Computed values

| Compound | Symmetry | Functional | Result |
|---|---|---|---|
| tetragonal Cu₂FeSiS₄ | I4̄2m | r²SCAN | S c-axis RMS displacement at 298 K 0.090 angstrom; rms displacement of S perpendicular to c at 298 K 0.090 angstrom |
| tetragonal BaLa₂CoS₅ | I4/mcm | r²SCAN | Ba c-axis RMS displacement at 298 K 0.109 angstrom; rms displacement of Ba perpendicular to c at 298 K 0.115 angstrom; La c-axis RMS displacement at 298 K 0.092 angstrom; rms displacement of La perpendicular to c at 298 K 0.083 angstrom; Co c-axis RMS displacement at 298 K 0.075 angstrom; rms displacement of Co perpendicular to c at 298 K 0.097 angstrom |
| orthorhombic NaCdSb | Pnma | r2SCAN+rVV10 | rms displacement of Sb along the a axis at 298 K 0.130 angstrom; square root of the b-axis mean-square displacement of Sb at 298 K 0.123 angstrom; Sb c-axis RMS displacement at 298 K 0.121 angstrom |
| LiAl(CN2)2 | Pbcn | r²SCAN | rms displacement of Li along the a axis at 298 K 0.126 angstrom; square root of the b-axis mean-square displacement of Li at 298 K 0.130 angstrom; Li c-axis RMS displacement at 298 K 0.133 angstrom; rms displacement of Al along the a axis at 298 K 0.063 angstrom; square root of the b-axis mean-square displacement of Al at 298 K 0.078 angstrom; Al c-axis RMS displacement at 298 K 0.072 angstrom |
| Ba6P3O | Cmc21 | r2SCAN+rVV10 | rms displacement of Ba along the a axis at 298 K 0.137 angstrom; square root of the b-axis mean-square displacement of Ba at 298 K 0.133 angstrom; Ba c-axis RMS displacement at 298 K 0.126 angstrom; rms displacement of P along the a axis at 298 K 0.139 angstrom; square root of the b-axis mean-square displacement of P at 298 K 0.133 angstrom; P c-axis RMS displacement at 298 K 0.129 angstrom |
| orthorhombic SrLaGa₃O₇ | Cmm2 | r²SCAN | rms displacement of Sr along the a axis at 298 K 0.112 angstrom; square root of the b-axis mean-square displacement of Sr at 298 K 0.079 angstrom; Sr c-axis RMS displacement at 298 K 0.089 angstrom; rms displacement of La along the a axis at 298 K 0.069 angstrom; square root of the b-axis mean-square displacement of La at 298 K 0.097 angstrom; La c-axis RMS displacement at 298 K 0.081 angstrom |
| tetragonal CdZnSi₂As₄ | I4̄ | r²SCAN | Cd c-axis RMS displacement at 298 K 0.118 angstrom; rms displacement of Cd perpendicular to c at 298 K 0.111 angstrom; Zn c-axis RMS displacement at 298 K 0.112 angstrom; rms displacement of Zn perpendicular to c at 298 K 0.109 angstrom; Si c-axis RMS displacement at 298 K 0.085 angstrom; rms displacement of Si perpendicular to c at 298 K 0.087 angstrom |
| monoclinic RbSO₂F | P2₁/m | r²SCAN | rms displacement of O along the a axis at 298 K 0.186 angstrom; square root of the b-axis mean-square displacement of O at 298 K 0.153 angstrom; O c-axis RMS displacement at 298 K 0.220 angstrom; rms displacement of F along the a axis at 298 K 0.163 angstrom; square root of the b-axis mean-square displacement of F at 298 K 0.259 angstrom; F c-axis RMS displacement at 298 K 0.223 angstrom |
| KTlCl4 | I41/a | r2SCAN+rVV10 | K c-axis RMS displacement at 298 K 0.178 angstrom; rms displacement of K perpendicular to c at 298 K 0.184 angstrom; Tl c-axis RMS displacement at 298 K 0.182 angstrom; rms displacement of Tl perpendicular to c at 298 K 0.161 angstrom; Cl c-axis RMS displacement at 298 K 0.186 angstrom; rms displacement of Cl perpendicular to c at 298 K 0.203 angstrom |
| orthorhombic ErScS₃ | Pnma | r²SCAN | rms displacement of S along the a axis at 298 K 0.086 angstrom; square root of the b-axis mean-square displacement of S at 298 K 0.107 angstrom; S c-axis RMS displacement at 298 K 0.095 angstrom |
| rhombohedral La₂CuRhO₆ | R3̄ | r²SCAN | La c-axis RMS displacement at 298 K 0.083 angstrom; rms displacement of La perpendicular to c at 298 K 0.076 angstrom; Cu c-axis RMS displacement at 298 K 0.065 angstrom; rms displacement of Cu perpendicular to c at 298 K 0.065 angstrom; Rh c-axis RMS displacement at 298 K 0.060 angstrom; rms displacement of Rh perpendicular to c at 298 K 0.059 angstrom |
| tetragonal NiCoMnF₆ | P4₂nm | r2SCAN+U | F c-axis RMS displacement at 298 K 0.092 angstrom; rms displacement of F perpendicular to c at 298 K 0.116 angstrom |
| Ba3AlS4Cl | Pnma | r2SCAN+rVV10 | rms displacement of Ba along the a axis at 298 K 0.111 angstrom; square root of the b-axis mean-square displacement of Ba at 298 K 0.100 angstrom; Ba c-axis RMS displacement at 298 K 0.115 angstrom; rms displacement of Al along the a axis at 298 K 0.097 angstrom; square root of the b-axis mean-square displacement of Al at 298 K 0.086 angstrom; Al c-axis RMS displacement at 298 K 0.091 angstrom |
| CaCu5-type YFe₅ | - | r²SCAN | Y c-axis RMS displacement at 298 K 0.091 angstrom; rms displacement of Y perpendicular to c at 298 K 0.071 angstrom; Fe c-axis RMS displacement at 298 K 0.068 angstrom; rms displacement of Fe perpendicular to c at 298 K 0.086 angstrom |
| orthorhombic CuMnVS₄ | Imma | r²SCAN | rms displacement of Cu along the a axis at 298 K 0.094 angstrom; square root of the b-axis mean-square displacement of Cu at 298 K 0.094 angstrom; Cu c-axis RMS displacement at 298 K 0.093 angstrom; rms displacement of Mn along the a axis at 298 K 0.082 angstrom; square root of the b-axis mean-square displacement of Mn at 298 K 0.079 angstrom; Mn c-axis RMS displacement at 298 K 0.080 angstrom |
| orthorhombic Mg₂AsN₃ | Cmc2₁ | r²SCAN | rms displacement of N along the a axis at 298 K 0.070 angstrom; square root of the b-axis mean-square displacement of N at 298 K 0.068 angstrom; N c-axis RMS displacement at 298 K 0.075 angstrom |
| LaRhO3 | Pnma | r²SCAN | rms displacement of O along the a axis at 298 K 0.085 angstrom; square root of the b-axis mean-square displacement of O at 298 K 0.082 angstrom; O c-axis RMS displacement at 298 K 0.080 angstrom |
| orthorhombic VSbSe₃ | Pnma | r2SCAN+rVV10 | rms displacement of V along the a axis at 298 K 0.099 angstrom; square root of the b-axis mean-square displacement of V at 298 K 0.081 angstrom; V c-axis RMS displacement at 298 K 0.097 angstrom; rms displacement of Sb along the a axis at 298 K 0.131 angstrom; square root of the b-axis mean-square displacement of Sb at 298 K 0.104 angstrom; Sb c-axis RMS displacement at 298 K 0.146 angstrom |
| monoclinic NiCr₂S₄ | C2/m | r²SCAN | rms displacement of Ni along the a axis at 298 K 0.087 angstrom; square root of the b-axis mean-square displacement of Ni at 298 K 0.090 angstrom; Ni c-axis RMS displacement at 298 K 0.089 angstrom; rms displacement of Cr along the a axis at 298 K 0.076 angstrom; square root of the b-axis mean-square displacement of Cr at 298 K 0.073 angstrom; Cr c-axis RMS displacement at 298 K 0.072 angstrom |
| monoclinic RbSc₅Te₈ | C2/m | r2SCAN+rVV10 | rms displacement of Te along the a axis at 298 K 0.103 angstrom; square root of the b-axis mean-square displacement of Te at 298 K 0.099 angstrom; Te c-axis RMS displacement at 298 K 0.104 angstrom |
| Mg2FeTeO6 | P1 | r2SCAN+U | rms displacement of Te along the a axis at 298 K 0.052 angstrom; square root of the b-axis mean-square displacement of Te at 298 K 0.053 angstrom; Te c-axis RMS displacement at 298 K 0.056 angstrom; rms displacement of O along the a axis at 298 K 0.072 angstrom; square root of the b-axis mean-square displacement of O at 298 K 0.073 angstrom; O c-axis RMS displacement at 298 K 0.077 angstrom |
| double perovskite Ca₂CoTeO₆ | - | r2SCAN+U | rms displacement of Te along the a axis at 298 K 0.055 angstrom; square root of the b-axis mean-square displacement of Te at 298 K 0.054 angstrom; Te c-axis RMS displacement at 298 K 0.055 angstrom; rms displacement of O along the a axis at 298 K 0.082 angstrom; square root of the b-axis mean-square displacement of O at 298 K 0.083 angstrom; O c-axis RMS displacement at 298 K 0.084 angstrom |
| Mg3ZnO4 | P4/mmm | r²SCAN | Mg c-axis RMS displacement at 298 K 0.065 angstrom; rms displacement of Mg perpendicular to c at 298 K 0.065 angstrom; Zn c-axis RMS displacement at 298 K 0.068 angstrom; rms displacement of Zn perpendicular to c at 298 K 0.067 angstrom; O c-axis RMS displacement at 298 K 0.065 angstrom; rms displacement of O perpendicular to c at 298 K 0.066 angstrom |
| orthorhombic Ce₂MnN₃ | Immm | r²SCAN | rms displacement of Ce along the a axis at 298 K 0.058 angstrom; square root of the b-axis mean-square displacement of Ce at 298 K 0.061 angstrom; Ce c-axis RMS displacement at 298 K 0.055 angstrom; rms displacement of Mn along the a axis at 298 K 0.068 angstrom; square root of the b-axis mean-square displacement of Mn at 298 K 0.049 angstrom; Mn c-axis RMS displacement at 298 K 0.057 angstrom |